GeSi2As3 (Cm) by r2SCAN+D4 -> layer exfoliation energy 14.6 meV Å⁻², non-dispersion part of the exfoliation energy 3.27 meV Å⁻²
monoclinic Ba₄PN (P2/m) by r2SCAN+rVV10 -> layer exfoliation energy 41.7 meV Å⁻², exfoliation energy per atom 224 meV atom⁻¹, monolayer density of states at the Fermi level 1.19 per eV per atom, monolayer work function 3.07 eV, geometric thickness of one layer (without vdW radii) 3.26 angstrom
monoclinic VBrF₂ (C2/m) by r2SCAN+U+rVV10 -> layer exfoliation energy 13.4 meV Å⁻²
orthorhombic Ta₄Ni₂₀Po₃TeSe₄ (Amm2) by r2SCAN+rVV10 -> layer exfoliation energy 34.1 meV Å⁻², non-dispersion part of the exfoliation energy 11.4 meV Å⁻²
ScGeTe4 (Cmc21) by r2SCAN+rVV10 -> layer exfoliation energy 24.2 meV Å⁻², exfoliation energy per atom 89 meV atom⁻¹, monolayer density of states at the Fermi level 0.29 per eV per atom, monolayer work function 5.09 eV, geometric thickness of one layer (without vdW radii) 7.55 angstrom
rhombohedral Ag₃PdBr₈ (R3̄m) by r2SCAN+rVV10 -> layer exfoliation energy 13.7 meV Å⁻², exfoliation energy per atom 62 meV atom⁻¹, exfoliation energy from a more stable stacking 15.8 meV Å⁻², monolayer density of states at the Fermi level 0.48 per eV per atom
monoclinic CdC₄N₂H₄Cl₂ (C2/m) by r2SCAN+rVV10 -> layer exfoliation energy 20.4 meV Å⁻², exfoliation energy per atom 44 meV atom⁻¹, ionization potential (IP) of the isolated layer 6.55 eV, electron affinity (EA) of a single layer 4.15 eV
trigonal Ti₃SIBr₆ (P3m1) by r2SCAN+U+rVV10 -> layer exfoliation energy 12.7 meV Å⁻², exfoliation energy per atom 57 meV atom⁻¹, exfoliation energy from a more stable stacking 13.2 meV Å⁻², vacuum level difference between the two sides of the monolayer 0.32 eV
CmOAt (P4/nmm) by r2SCAN+rVV10 -> layer exfoliation energy 17.7 meV Å⁻², exfoliation energy per atom 48 meV atom⁻¹, ionization potential (IP) of the isolated layer 5.88 eV